Simulation summary

crystal & symmetry & system & theory & result \\
\hline
Co2Mn0.25Hf0.75Sn & Fm-3m & random alloy & r2SCAN & mean nearest-neighbor Co–Mn bond distance 2.64 angstrom; mean nearest-neighbor Co–Hf bond distance 2.68 angstrom \\
Cu0.25Ag0.75GaTe2 & I-42d & random alloy & r²SCAN+rVV10 & mean nearest-neighbor Cu–Te bond distance 2.58 angstrom; mean nearest-neighbor Ag–Te bond distance 2.76 angstrom \\
CaV0.75Sc1.25O4 & P21/c & random alloy & r²SCAN+U & mean nearest-neighbor V–O bond distance 2.06 angstrom; mean nearest-neighbor Sc–O bond distance 2.12 angstrom \\
CaSr$_3$IrO$_6$ & R-3c, no. 167 & random alloy & r2SCAN & mean nearest-neighbor Ca–O bond distance 2.54 angstrom; mean nearest-neighbor Sr–O bond distance 2.60 angstrom \\
Si$_{2.625}$Fe$_{0.375}$N$_4$ & P6$_3$/m, no. 176 & random alloy & r2SCAN & mean nearest-neighbor Si–N bond distance 1.74 angstrom; mean nearest-neighbor Fe–N bond distance 1.84 angstrom \\
ZnTe$_{1-x}$S$_x$ (x = 0.378) & F-43m, no. 216 & random alloy & r²SCAN+rVV10 & mean nearest-neighbor Zn–Te bond distance 2.61 angstrom; mean nearest-neighbor Zn–S bond distance 2.38 angstrom \\
(Sb$_x$Bi$_{1-x}$)$_2$Se$_3$ (x = 0.875) & Pnma, no. 62 & random alloy & r²SCAN+rVV10 & mean nearest-neighbor Sb–Se bond distance 2.78 angstrom; mean nearest-neighbor Bi–Se bond distance 2.87 angstrom \\
Cu2Cd0.1Zn0.9GeTe4 & I-42m & random alloy & r²SCAN+rVV10 & mean nearest-neighbor Cd–Te bond distance 2.81 angstrom; mean nearest-neighbor Zn–Te bond distance 2.65 angstrom \\
Gd$_x$Y$_{1-x}$VO$_4$ (x = 0.625) & I4$_1$/amd, no. 141 & random alloy & r2SCAN & mean nearest-neighbor Gd–O bond distance 2.40 angstrom; mean nearest-neighbor Y–O bond distance 2.38 angstrom \\
Ni$_x$Mg$_{1-x}$MoO$_4$ (x = 0.75) & P2/c, no. 13 & random alloy & r²SCAN+U & mean nearest-neighbor Ni–O bond distance 2.06 angstrom; mean nearest-neighbor Mg–O bond distance 2.08 angstrom \\
In$_x$Ga$_{1-x}$P (x = 0.631) & F-43m, no. 216 & random alloy & r²SCAN+rVV10 & mean nearest-neighbor In–P bond distance 2.53 angstrom; mean nearest-neighbor Ga–P bond distance 2.38 angstrom \\
Zr$_2$Si$_{0.75}$Ni$_{0.25}$ & I4/mcm, no. 140 & random alloy & r2SCAN & mean nearest-neighbor Zr–Si bond distance 2.82 angstrom; mean nearest-neighbor Zr–Ni bond distance 2.80 angstrom; mean separation between nearest-neighbor silicon atoms 2.69 angstrom; mean nearest-neighbor Si–Ni bond distance 2.63 angstrom; mean separation between nearest-neighbor nickel atoms 2.52 angstrom \\